Simulation summary

Calculations on LaW2Al4 (I4/mmm) with DFT (PBEsol) yield a bulk modulus of 141 GPa.

Calculations on MnFeCoSb (F-43m) with DFT (r2SCAN) yield a bulk modulus of 184 GPa.

With r²SCAN+rVV10, we obtain for Sr4InSnN2 (Amm2) a bulk modulus of 45 GPa.

Calculations on ErMo6S8 (R-3) with DFT (r2SCAN) yield a bulk modulus of 98 GPa.

Calculations on CsWN2 (Fd-3m) with DFT (r2SCAN) yield a bulk modulus of 124 GPa.

Calculations on YScLu4Ta2O14 (C2/m) with SevenNet-l3i5 (machine-learned potential) yield a bulk modulus of 168 GPa.

Calculations on Zr2CuGe4 (Cmcm) with DFT (r2SCAN) yield a bulk modulus of 122 GPa.

With r²SCAN+U, we obtain for ErCrO4 (I4122) a bulk modulus of 148 GPa.

With DFT (r2SCAN), we obtain for Y6PdAs2Se3 (C2/m) a bulk modulus of 77 GPa.

Calculations on TlNiF3 (Pm-3m) (on the lattice of TlPdF3) with hybrid DFT (HSE06) yield a bulk modulus of 43 GPa.

With DFT (r2SCAN), we obtain for SrAu4 (C2/m) a bulk modulus of 80 GPa.

Calculations on Zn3Al9S16 (R3m) with DFT (r2SCAN) yield a bulk modulus of 95 GPa.

With r²SCAN+rVV10, we obtain for La7Ir5 (C2/m) a bulk modulus of 73 GPa.

Calculations on SrCuAlSe3 (P21/m) with DFT (r2SCAN) yield a bulk modulus of 55 GPa.

Calculations on Zn2Ga5Al (Immm) with DFT (r2SCAN) yield a bulk modulus of 67 GPa.

With DFT (r2SCAN), we obtain for Mn2Os3C (P-6m2) a bulk modulus of 235 GPa.

Calculations on Rh7Au (Fm-3m) with hybrid DFT (HSE06) yield a bulk modulus of 266 GPa.

Calculations on C26H22Ag2F14O4S2 (P-1) with r²SCAN+rVV10 yield a bulk modulus of 14 GPa.

With hybrid DFT (HSE06), we obtain for Cr2Ga (I4/mmm) a bulk modulus of 213 GPa.

Calculations on Ca5PdGa2 (I4/mcm) with DFT (r2SCAN) yield a bulk modulus of 36 GPa.

With r²SCAN+rVV10, we obtain for HgCd2Se2S (Cmc21) a bulk modulus of 56 GPa.

With DFT (r2SCAN), we obtain for Cr2MnGeN (I4/mcm) a bulk modulus of 121 GPa.

With DFT (r2SCAN), we obtain for Sc6Mg5Bi (Cmmm) a bulk modulus of 54 GPa.

With DFT (r2SCAN), we obtain for Hf2CS (R3m) a bulk modulus of 184 GPa.

With DFT (r2SCAN), we obtain for Ca2GaAl7 (P4mm) a bulk modulus of 62 GPa.

With PET-MAD-S 1.6 (machine-learned potential), we obtain for Cd2AgZn (P4mm) (remark: doubtful: it relaxed to a cell whose proportions differ from the given one's by over 8%) a bulk modulus of 69 GPa.

With r²SCAN+rVV10, we obtain for SrGaGeH (P3m1) a bulk modulus of 55 GPa.

With DFT (r2SCAN), we obtain for Ca2In (Pnma) a bulk modulus of 30 GPa.

Calculations on Tb3SnTe2 (C2/c) with r²SCAN+rVV10 yield a bulk modulus of 65 GPa.

With DFT (r2SCAN), we obtain for BaRuP (P4/nmm) a bulk modulus of 39 GPa.

Calculations on CdTe5 (P2/m) with DFT (r2SCAN) yield a bulk modulus of 29 GPa.

With DFT (r2SCAN), we obtain for TiO(SeO4) (C2/c) a bulk modulus of 61 GPa.